DFT results

| Crystal | Space group | Case | Functional | Remark | Result |
|---|---|---|---|---|---|
| K2TlInI4 | P2/m | - | HSE | - | computed min. direct gap 3.28 eV; computed E$_{gap}$ with SO coupling 3.07 eV; computed minimum direct band gap with spin-orbit coupling 3.07 eV |
| CaCoO$_6$Sr$_3$ | R$\bar{3}$c | - | r2SCAN+U | - | m$_e$* in the ab plane 5.2 m_0; electron m* (∥ c) 5.7 m_0 |
| RbCu3S2 | C2/m | electrons | HSE06 + spin-orbit coupling | - | peak τ-scaled power factor σS²/τ at 600 K under the constraint abs(S) ≥ 100 μV K⁻¹ 6.0 ×10¹⁰ W/(m K² s); peak τ-scaled power factor σS²/τ at 900 K under the constraint abs(S) ≥ 100 μV K⁻¹ 12 ×10¹⁰ W/(m K² s) |
| hexagonal Ru$_2$B$_3$(10$\bar{1}$1)/tetragonal Cu$_2$HgSiTe$_4$(001) | - | - | r2SCAN+rVV10 with HSE06 band edges | this method failed a lab check: a barrier's change between two metals on one substrate | n-type SBH 0.34 eV; p-type SBH 0.36 eV |
| MgO$_5$V$_2$ | Cmcm | Mg 2p3/2 core electrons | r2SCAN+U | - | E$_B$ referred to the valence-band maximum (VBM) 50.62 eV |
| NaNpSn2I8 | P2/m | - | r2SCAN+U | - | average QTAIM charge of Na 0.87 e; average QTAIM charge of Np 1.85 e; average QTAIM charge of Sn 1.02 e; average QTAIM charge of I -0.60 e |
| amorphous La2Si2O7 | - | Ca on La's site, mean over sites | HSE | this method failed its lab check; a learned potential made the glass; the carrier often lies away from the defect | (0/-) acceptor level above the valence band 1.17 eV; (0/-) acceptor level below the conduction band 4.67 eV |
| BiCuO2 | P21/m | holes | HSE06 + spin-orbit coupling | - | thermoelectric power at 600 K and a carrier density of 1e+18 cm⁻³ 763 μV K⁻¹; thermoelectric power at 600 K and a carrier density of 1e+19 cm⁻³ 565 μV K⁻¹; thermoelectric power at 600 K and a carrier density of 1e+20 cm⁻³ 368 μV K⁻¹; thermoelectric power at 600 K and a carrier density of 1e+21 cm⁻³ 185 μV K⁻¹ |
| FO$_{12}$Sc$_3$Se$_4$ | P6$_3$ | - | r2SCAN shifted to the HSE06 gap | - | static refractive index n(0) 1.88; electronic contribution to the dielectric constant 3.53; n(589 nm) 1.91; zero-frequency electronic birefringence Δn(0) 0.042; Δn(589 nm) 0.044; ν$_d$ 38 |
| GaMnZn | Cmcm | - | r²SCAN | - | Fermi-level density of states 0.31 per eV per atom |
| FeRuSb$_6$ | C2/m | - | r2SCAN+rVV10 | - | magnitude of the Fe spin magnetic moment with spin-orbit coupling 2.26 μ_B |
| a-(SiO$_2$)$_{0.772}$(CaO)$_{0.169}$(Al$_2$O$_3$)$_{0.058}$ | - | - | r2SCAN+rVV10 | a learned potential made the glass | harmonic c$_V$ at 100 K 0.274 kJ/(kg K); harmonic c$_V$ at 150 K 0.425 kJ/(kg K); harmonic c$_V$ at 200 K 0.549 kJ/(kg K); harmonic c$_V$ at 250 K 0.652 kJ/(kg K); harmonic c$_V$ at 300 K 0.737 kJ/(kg K); harmonic c$_V$ at 400 K 0.865 kJ/(kg K) |